{"compound": "Pnma YF3(010) on F-43m GaSb(110)", "method": "r²SCAN+rVV10 with HSE06 band edges", "valence band step from GaSb to YF3 [eV]": -6.25, "conduction band step from GaSb to YF3 [eV]": 3.45}
{"compound": "LaCuOSe (100)/OsAl2 (110)", "method": "r²SCAN+rVV10 with HSE06 band edges", "valence band step from OsAl2 to LaCuOSe [eV]": -0.76, "conduction band step from OsAl2 to LaCuOSe [eV]": 0.83}
{"compound": "CdF2 (111)/CaF2 (111)", "method": "r²SCAN+rVV10 with HSE06 band edges", "valence band step from CaF2 to CdF2 [eV]": 0.291, "conduction band step from CaF2 to CdF2 [eV]": -3.98, "experiment": "the interface of CaF2 with CdF2: conduction band offset 2.9 eV (CaF2's edge is the higher, film, on Si(111), XPS)"}
{"compound": "C2/c Y2MoO6(100) on P-4m2 Si3Ge(110) [diamond structure (100)]", "method": "r²SCAN+rVV10 with HSE06 band edges", "valence band step from Si3Ge to Y2MoO6 [eV]": -2.63, "conduction band step from Si3Ge to Y2MoO6 [eV]": -0.13}
{"compound": "cubic C (110)/La2Hf2O7 (110)", "method": "r²SCAN+rVV10 with HSE06 band edges", "valence band step from La2Hf2O7 to C [eV]": 1.35, "conduction band step from La2Hf2O7 to C [eV]": 0.75}
{"compound": "Pbca PdS2(001) on R-3m SrCN2(01-12)", "method": "r²SCAN+rVV10 with HSE06 band edges", "valence band step from SrCN2 to PdS2 [eV]": 0.26, "conduction band step from SrCN2 to PdS2 [eV]": -3.25}
{"compound": "SiO2 (001) (I-42d)/PbSe (100)", "method": "r²SCAN+rVV10 with HSE06 band edges", "valence band step from PbSe to SiO2 [eV]": -4.40, "conduction band step from PbSe to SiO2 [eV]": 3.12}
{"compound": "rhombohedral Ga2O3 (01-12)/hexagonal MoS2 (0001), coincidence cell 2", "method": "r²SCAN+rVV10 with HSE06 band edges", "valence band step from MoS2 to Ga2O3 [eV]": -2.04, "conduction band step from MoS2 to Ga2O3 [eV]": 1.15}
{"compound": "As2Te3 (001)/Si (100), coincidence cell 2", "method": "r²SCAN+rVV10 with HSE06 band edges", "valence band step from Si to As2Te3 [eV]": 0.394, "conduction band step from Si to As2Te3 [eV]": -0.0565}
{"compound": "CaS (100)/InP (110)", "method": "r²SCAN+rVV10 with HSE06 band edges", "valence band step from InP to CaS [eV]": -1.30, "conduction band step from InP to CaS [eV]": 0.712}
{"compound": "Pbam Bi2Al4O9(010) on I-42d CuInS2(110)", "method": "r²SCAN+rVV10 with HSE06 band edges", "valence band step from CuInS2 to Bi2Al4O9 [eV]": -2.20, "conduction band step from CuInS2 to Bi2Al4O9 [eV]": 0.466}
{"compound": "P-4m2 InGaAs2(001) [zincblende (100)] on F-43m CuBr(100), fit 2", "method": "r²SCAN+rVV10 with HSE06 band edges", "remark": "not checked against measurements", "valence band step from CuBr to InGaAs2 [eV]": 0.29, "conduction band step from CuBr to InGaAs2 [eV]": -1.33}
{"compound": "Bi4Si3O12 (100)/4H SiC (11-20)", "method": "r²SCAN+rVV10 with HSE06 band edges", "valence band step from SiC to Bi4Si3O12 [eV]": -1.81}
{"compound": "HgF2 (110)/cubic ZnS (110)", "method": "r²SCAN+rVV10 with HSE06 band edges", "valence band step from ZnS to HgF2 [eV]": -2.21, "conduction band step from ZnS to HgF2 [eV]": -3.13}
{"compound": "SrO2 (001)/t-ZrO2 (001)", "method": "r²SCAN+rVV10 with HSE06 band edges", "valence band step from ZrO2 to SrO2 [eV]": 0.37, "conduction band step from ZrO2 to SrO2 [eV]": -0.62}
{"compound": "SnO (001)/YTaO4 (001)", "method": "r²SCAN+rVV10 with HSE06 band edges", "valence band step from YTaO4 to SnO [eV]": 3.75, "conduction band step from YTaO4 to SnO [eV]": -1.64}
{"compound": "MgBe2N2 (10-11)/CuBSe2 (110), coincidence cell 2", "method": "r²SCAN+rVV10 with HSE06 band edges", "valence band step from CuBSe2 to MgBe2N2 [eV]": 0.380, "conduction band step from CuBSe2 to MgBe2N2 [eV]": 3.46}
{"compound": "MgH2 (100)/TiO2 (100) (P42/mnm), coincidence cell 2", "method": "r²SCAN+rVV10 with HSE06 band edges", "valence band step from TiO2 to MgH2 [eV]": 0.706, "conduction band step from TiO2 to MgH2 [eV]": 2.21}
{"compound": "CaZn2As2 (10-11)/NaCl (100)", "method": "r²SCAN+rVV10 with HSE06 band edges", "valence band step from NaCl to CaZn2As2 [eV]": 4.21, "conduction band step from NaCl to CaZn2As2 [eV]": -1.26}
{"compound": "InGaP2 (001) [zincblende (100)]/ZnSnP2 (100), coincidence cell 2", "method": "hybrid DFT (HSE06)", "remark": "not checked against measurements", "valence band step from ZnSnP2 to InGaP2 [eV]": -0.06, "conduction band step from ZnSnP2 to InGaP2 [eV]": 0.01}
{"compound": "SmSI (0001)/SnO2 (100)", "method": "r²SCAN+rVV10 with HSE06 band edges", "remark": "4f levels left out", "valence band step from SnO2 to SmSI [eV]": 2.35, "conduction band step from SnO2 to SmSI [eV]": 2.67}
{"compound": "Pn-3m Cu2O(110) on Fd-3m ZnGa2O4(110)", "method": "r²SCAN+rVV10 with HSE06 band edges", "valence band step from ZnGa2O4 to Cu2O [eV]": 2.93, "conduction band step from ZnGa2O4 to Cu2O [eV]": 0.459}
{"compound": "MgSiAs2 (101)/AgGaSe2 (101), coincidence cell 3", "method": "r²SCAN+rVV10", "remark": "this method missed its lab check", "valence band step from AgGaSe2 to MgSiAs2 [eV]": -0.25, "conduction band step from AgGaSe2 to MgSiAs2 [eV]": 0.37}
{"compound": "Al5C3N (0001)/rhombohedral MoS2 (0001)", "method": "r²SCAN+rVV10 with HSE06 band edges", "valence band step from MoS2 to Al5C3N [eV]": 0.472, "conduction band step from MoS2 to Al5C3N [eV]": 1.36}